| Formula | Symmetry | Method | Result |
|---|---|---|---|
| MnGeO3 ilmenite | - | DFT-HSE06 | unit cell volume (hexagonal axes, 30 atoms) 312.3 Å³ |
| HfZrNb2Se6Te2 | Pm | rVV10 | unit cell volume 304.7 Å³; number of formula units Z 1 |
| C15 Ni2Hf | - | DFT-PBE | unit cell volume 332.8 Å³; number of formula units Z 8; volume per atom 13.87 Å³ |
| monoclinic Zn3Be2S2Te3 | Cm, #8 | DFT-PBE | unit cell volume (20 atoms) 463.0 Å³ |